r2SCAN run on monoclinic CrMnB (space group C2/c, #15) finished: energy above hull = 60 meV/atom, cohesive energy = 4.55 eV/atom, states at Fermi level = 0.39 per eV per atom, unenhanced Sommerfeld coefficient = 2.73 mJ/(mol K²), density = 6.90 g/cm³